First-principles data

formula	symmetry	functional	energy above the convex hull [meV/atom]	cohesive energy per atom [eV per atom]	Fermi-level density of states [per eV per atom]	band value of the electronic specific heat coefficient [mJ/(mol K²)]	theoretical density [g/cm³]	DFT+SOC formation energy [eV per atom]
monoclinic Ca2FePtO6	P2_1/c	r²SCAN	47	5.14	0.41	9.6	6.34	-2.001